We ran DFT-r2SCAN on lanthanum magnesium hexaaluminate (LaMgAl11O19) (P63mc) and found that its elastic constant (C11) is 413 GPa, its elastic constant (C12) is 165 GPa, its elastic constant (C13) is 103 GPa, its elastic constant (C33) is 322 GPa and its elastic constant (C44) is 110 GPa.
When Na3Tl3MgI8 (R-3m) is calculated with r2SCAN+rVV10, the energy above hull is 36 meV/atom, the cohesive energy is 2.68 eV/atom, the density is 4.93 g/cm³ and the formation energy with spin-orbit coupling is -1.048 eV/atom.
When PuCsBr6 (R-3m) is calculated with r2SCAN+rVV10, the electron mass (in the ab plane) is 6.8 m_e and the electron mass (along c) is 11 m_e.
We ran r2SCAN and HSE06 on Ca2N2Se (P-1) and found that its electronic permittivity is 5.47, its ionic permittivity is 6.96, its refractive index is 2.34, its birefringence is 0.387, its reflectance below the gap is 0.161 and its electronic polarisability is 13.2 Å³ per formula unit.
We ran DFT-r2SCAN on Au3Mg2Sc (P4/mmm) and found that its colour CIELAB (L*) is 85, its colour CIELAB (a*) is 3, its colour CIELAB (b*) is 9 and its colour CIELAB (C*) is 9.
We ran r2SCAN+rVV10 with HSE06 band edges on potassium at the barium position (K_Ba) in Ba2AsSe3Br (Pnma) (Wyckoff site 4c, atomic coordinates 0.13, 0.25, 0.14) (remark: further charges may be stable) and found that its zero phonon line (electron capture at charge 0) is 2.12 eV, its relaxation energy (electron capture at charge 0) is 0.45 eV, its mean phonon energy (electron capture at charge 0) is 19 meV, its lower bound on the Huang Rhys factor (electron capture at charge 0) is 23.9, its classical barrier to nonradiative capture (electron capture at charge 0) is 1.57 eV and its emission peak if radiative (electron capture at charge 0) is 1.67 eV.
When CuK2Cl3F (Amm2) is calculated with r2SCAN+rVV10, the energy above hull is 52 meV/atom, the cohesive energy is 3.41 eV/atom and the density is 2.59 g/cm³.
When HfBaN2 (P4/nmm) (light: 520, lifetime: 1, gap: HSE06, bands: semilocal) is calculated with a photovoltaic cell's simulation (drift-diffusion, with HSE06's gap and AMSET on r2SCAN's bands), the cell efficiency under the laser at 520 nm is 59.9 %, the open-circuit voltage under the laser at 520 nm is 1.73 V, the short-circuit current per watt under the laser at 520 nm is 400 mA/W and the fill factor under the laser at 520 nm is 86 %.
When cobalt at the gallium position (Co_Ga) in Ga4CdP4S (R3m) (3a position with (x, y, z) = (0, 0, 0.2)) is calculated with r2SCAN with HSE06 band edges (remark: further charges may be stable), the emission width at 300 K (hole capture at charge -2) is 0.26 eV.
When SnPb2S2Te (P-3m1) is calculated with DFT-PBEsol, the energy of formation is -0.4 eV per atom.
We ran r2SCAN+rVV10 on C8H4Br2O2 (C2/c) and found that its elastic constant (C46) is -0.8 GPa.
We ran r2SCAN+rVV10 on K4HfTe4 (P42/nmc) and found that its calculated least direct gap with spin-orbit coupling is 2.64 eV.
When AlPd6Ta (P4/mmm) is calculated with DFT-r2SCAN, the states at Fermi level with spin-orbit coupling is 0.13 per eV per atom.
When MoW2YO8 (P2/c) is calculated with DFT-HSE06, the calculated band gap is 1.6 eV.
We ran DFT-PBEsol on Rh4Ir (R-3m) (remark: without LO-TO splitting) and found that its top optical phonon is 243 cm⁻¹.
We ran DFT-r2SCAN on NbZrO4F (P2221) and found that its gap slope with pressure is -0.5 meV/GPa, its calculated gap slope with log volume is 0.07 eV, its calculated least direct gap slope with log volume is 0.12 eV and its hydrostatic bulk modulus is 149 GPa.